DFT results

At the r2SCAN level, In5ScN6 (#25) shows a unit cell volume of 185.5 Å³ and a number of atoms in the cell of 12.